Calculated properties

When Ga3AlAs4 (space group P-4m2) is calculated with PET-OMat-S (machine-learned potential), the conventional cell volume is 190.0 Å³, the number of formula units Z is 1 and the volume per atom is 23.75 Å³.
When MgCd2Hg2S5 (space group Imm2) is calculated with HSE, the volume of the conventional unit cell is 501.6 Å³ and the number of atoms in the cell is 20.